| crystal | space group | functional | result |
|---|---|---|---|
| Ba3Ta2Se8 | P2, No. 3 | r2SCAN+rVV10 | cell volume V 1101 Å³; number of atoms in the cell 39 |
| LaPdHg | P-62m | r2SCAN meta-GGA | unit cell volume 214.0 Å³; number of atoms in the cell 9 |
| TlSbO3 | R-3, No. 148 | rev-vdW-DF2 | volume of the unit cell (hexagonal axes) 542.7 Å³; number of formula units Z 6 |
| Y3LuAs2SbBi | Pm | GGA-PBEsol | cell volume 208.5 Å³; number of atoms in the cell 8 |